First-principles data

* Ba4Mn3ScO12 (space group R-3m), temp. 600 K: r²SCAN+U κ_L along a 2.0 W/(m·K), phonon thermal conductivity along b 2.0 W/(m·K), phonon thermal conductivity parallel to c 2.5 W/(m·K)
* SrBiSbO6 (space group P-31c), at 600 K: r²SCAN lattice thermal conductivity κ_L 3.2 W/(m·K), κ_L (isotopically pure) 3.2 W/(m·K), lattice thermal conductivity of a polycrystal with 100 nm grains 2.5 W/(m·K), lattice component of thermal diffusivity 1.3 mm²/s, isochoric volumetric heat capacity 2.52 MJ/(m³ K), heat-capacity-weighted anharmonic linewidth (% of frequency) 2.8
* BiCoSbO6 (space group P4_2nm), temp. 600 K: r²SCAN+U lattice thermal conductivity κ_L 6.4 W/(m·K), κ_L (isotopically pure) 6.4 W/(m·K), lattice thermal conductivity of a polycrystal with 100 nm grains 4.5 W/(m·K), lattice component of thermal diffusivity 2.0 mm²/s, isochoric volumetric heat capacity 3.20 MJ/(m³ K), heat-capacity-weighted anharmonic linewidth (% of frequency) 2.7
* hexagonal LaCl3, temp. 300 K: r²SCAN+rVV10 κ_L along a 2.2 W/(m·K), phonon thermal conductivity along b 2.2 W/(m·K), phonon thermal conductivity parallel to c 3.6 W/(m·K)
* LaV3O9 (space group P2_1/m), temp. 300 K: r²SCAN lattice thermal conductivity κ_L 2.0 W/(m·K), κ_L (isotopically pure) 2.0 W/(m·K), lattice thermal conductivity of a polycrystal with 100 nm grains 1.8 W/(m·K), lattice component of thermal diffusivity 0.88 mm²/s, isochoric volumetric heat capacity 2.27 MJ/(m³ K), heat-capacity-weighted anharmonic linewidth (% of frequency) 2.9
* In2Se3 (space group R-3c), at 600 K: r²SCAN+rVV10 κ_L along a 1.1 W/(m·K), phonon thermal conductivity along b 1.1 W/(m·K), phonon thermal conductivity parallel to c 1.2 W/(m·K)
* Ga2SeS (space group P-3m1), temp. 600 K: r²SCAN+rVV10 lattice thermal conductivity κ_L 8.6 W/(m·K), κ_L (isotopically pure) 8.8 W/(m·K), lattice thermal conductivity of a polycrystal with 100 nm grains 5.4 W/(m·K), lattice component of thermal diffusivity 4.9 mm²/s, isochoric volumetric heat capacity 1.76 MJ/(m³ K), heat-capacity-weighted anharmonic linewidth (% of frequency) 1.5
* Na2NpPuN4 (space group P2/m), at 600 K: r²SCAN lattice thermal conductivity κ_L 3.0 W/(m·K), κ_L (isotopically pure) 3.0 W/(m·K), lattice thermal conductivity of a polycrystal with 100 nm grains 2.5 W/(m·K), lattice component of thermal diffusivity 1.1 mm²/s, isochoric volumetric heat capacity 2.69 MJ/(m³ K), heat-capacity-weighted anharmonic linewidth (% of frequency) 6.0
* CsSi(P2O7)F (space group P2_1), temp. 600 K: r²SCAN lattice thermal conductivity κ_L 1.3 W/(m·K), κ_L (isotopically pure) 1.3 W/(m·K), lattice thermal conductivity of a polycrystal with 100 nm grains 1.3 W/(m·K), lattice component of thermal diffusivity 0.54 mm²/s, isochoric volumetric heat capacity 2.42 MJ/(m³ K), heat-capacity-weighted anharmonic linewidth (% of frequency) 4.4
* ZnInAlTe4 (space group I-4), at 300 K: r²SCAN+rVV10 κ_L along a 4.4 W/(m·K), phonon thermal conductivity along b 4.4 W/(m·K), phonon thermal conductivity parallel to c 5.1 W/(m·K)
* CuMgP4O12 (space group C2/c), at 600 K: r²SCAN κ_L along a 1.4 W/(m·K), phonon thermal conductivity along b 1.4 W/(m·K), phonon thermal conductivity parallel to c 1.4 W/(m·K)
* spinel Co3Se4 (space group Fd-3m), temp. 300 K: r²SCAN lattice thermal conductivity κ_L 17 W/(m·K), κ_L (isotopically pure) 18 W/(m·K), lattice thermal conductivity of a polycrystal with 100 nm grains 8.5 W/(m·K), lattice component of thermal diffusivity 7.8 mm²/s, isochoric volumetric heat capacity 2.15 MJ/(m³ K), heat-capacity-weighted anharmonic linewidth (% of frequency) 0.36
* TaSbO5 (space group C2/c), temp. 300 K: r²SCAN lattice thermal conductivity κ_L 5.2 W/(m·K), κ_L (isotopically pure) 5.2 W/(m·K), lattice thermal conductivity of a polycrystal with 100 nm grains 4.2 W/(m·K), lattice component of thermal diffusivity 2.1 mm²/s, isochoric volumetric heat capacity 2.49 MJ/(m³ K), heat-capacity-weighted anharmonic linewidth (% of frequency) 5.4
* AgCuAl2S4 (space group I-42m), temp. 600 K: r²SCAN lattice thermal conductivity κ_L 1.6 W/(m·K), κ_L (isotopically pure) 1.6 W/(m·K), lattice thermal conductivity of a polycrystal with 100 nm grains 1.3 W/(m·K), lattice component of thermal diffusivity 0.79 mm²/s, isochoric volumetric heat capacity 2.03 MJ/(m³ K), heat-capacity-weighted anharmonic linewidth (% of frequency) 7.4
* HfZrO4 (space group P21/c), at 300 K: r²SCAN lattice thermal conductivity κ_L 14 W/(m·K), κ_L (isotopically pure) 15 W/(m·K), lattice thermal conductivity of a polycrystal with 100 nm grains 9.1 W/(m·K), lattice component of thermal diffusivity 5.7 mm²/s, isochoric volumetric heat capacity 2.52 MJ/(m³ K), heat-capacity-weighted anharmonic linewidth (% of frequency) 1.8
* LaCuO3 (space group Ama2), temp. 300 K: r²SCAN κ_L along a 13 W/(m·K), phonon thermal conductivity along b 8.8 W/(m·K), phonon thermal conductivity parallel to c 8.0 W/(m·K)
* AlSiAsSe (space group P3m1), temp. 600 K: r²SCAN+rVV10 κ_L along a 19 W/(m·K), phonon thermal conductivity along b 19 W/(m·K), phonon thermal conductivity parallel to c 1.1 W/(m·K)
* LiCaGaN2 (space group P21/c), at 600 K: r²SCAN κ_L along a 3.7 W/(m·K), phonon thermal conductivity along b 3.5 W/(m·K), phonon thermal conductivity parallel to c 4.5 W/(m·K)
* AgScTe2 (space group P-42_1m), temp. 300 K: r²SCAN+rVV10 lattice thermal conductivity κ_L 1.2 W/(m·K), κ_L (isotopically pure) 1.2 W/(m·K), lattice thermal conductivity of a polycrystal with 100 nm grains 0.92 W/(m·K), lattice component of thermal diffusivity 0.81 mm²/s, isochoric volumetric heat capacity 1.52 MJ/(m³ K), heat-capacity-weighted anharmonic linewidth (% of frequency) 3.8
* Sn3IrS8 (space group C2/m), temp. 300 K: r²SCAN+rVV10 (remark: metallic, and in good metals electrons carry most of the heat; the lattice part leaves out scattering by electrons, so may be too high) lattice thermal conductivity κ_L 9.1 W/(m·K), κ_L (isotopically pure) 9.3 W/(m·K), lattice thermal conductivity of a polycrystal with 100 nm grains 5.0 W/(m·K), lattice component of thermal diffusivity 5.1 mm²/s, isochoric volumetric heat capacity 1.77 MJ/(m³ K), heat-capacity-weighted anharmonic linewidth (% of frequency) 1.4
* SrMg2O3 (space group Immm), at 600 K: r²SCAN lattice thermal conductivity κ_L 5.5 W/(m·K), κ_L (isotopically pure) 5.6 W/(m·K), lattice thermal conductivity of a polycrystal with 100 nm grains 4.3 W/(m·K), lattice component of thermal diffusivity 1.7 mm²/s, isochoric volumetric heat capacity 3.18 MJ/(m³ K), heat-capacity-weighted anharmonic linewidth (% of frequency) 4.3
* TlRaIO6 (space group P312), temp. 300 K: r²SCAN κ_L along a 1.9 W/(m·K), phonon thermal conductivity along b 1.9 W/(m·K), phonon thermal conductivity parallel to c 1.6 W/(m·K)
* Ga2Se2S (space group Imm2), temp. 600 K: r²SCAN+rVV10 lattice thermal conductivity κ_L 4.5 W/(m·K), κ_L (isotopically pure) 4.5 W/(m·K), lattice thermal conductivity of a polycrystal with 100 nm grains 3.2 W/(m·K), lattice component of thermal diffusivity 2.6 mm²/s, isochoric volumetric heat capacity 1.71 MJ/(m³ K), heat-capacity-weighted anharmonic linewidth (% of frequency) 2.3
* tetragonal LiBO2, temp. 600 K: r²SCAN lattice thermal conductivity κ_L 15 W/(m·K), κ_L (isotopically pure) 16 W/(m·K), lattice thermal conductivity of a polycrystal with 100 nm grains 11 W/(m·K), lattice component of thermal diffusivity 3.2 mm²/s, isochoric volumetric heat capacity 4.78 MJ/(m³ K), heat-capacity-weighted anharmonic linewidth (% of frequency) 2.0